Simulation summary

pyrite-type GeN2 (Pa-3), at 15 GPa by r2SCAN => static dielectric constant 13.2
L21 TaCo2Al, ε_biax = -2.25% in the (001) plane, all other strains zero by r2SCAN => lowest optical phonon at the zone centre (negative if imaginary) 219.0 cm⁻¹
CeFe(PO4)2 (P-3, no. 147) by r2SCAN+U => energy above hull 42 meV/atom, density 4.38 g/cm³
Ba2PoI2 (P-3m1, no. 164) by r2SCAN shifted to the HSE06 gap + SOC => refractive index at 589 nm (across c) 2.30, refractive index at 589 nm (along c) 2.22
Ni4Cu3Zn2 (C2/m, no. 12) by r2SCAN => interband ε2 (0.5 eV) 57, interband ε2 (0.75 eV) 47, interband ε2 (1 eV) 38, interband ε2 (1.25 eV) 30, interband ε2 (1.5 eV) 24, interband ε2 (2 eV) 17
Ca2Pd3Bi2 (C2/m, no. 12) by r2SCAN => width of hyperbolic range 0.00 eV, mean interband ε2 from 800 to 2500 nm 28
NiPd2 (C2/m, no. 12) by r2SCAN + SOC => orbital moments (spins along b, Ni) 0.061 μB
beta-tridymite SiO2 by r2SCAN => hydrostatic bulk modulus 158 GPa; vs measured: SiO2 (amorphous): bulk modulus = 36.5 GPa (isothermal)